DFT results

## Hf2Sn2Te3SSe4 (P1)
PET-OMat-S (machine-learned potential) results
unit cell volume (12 atoms): 442.0 Å³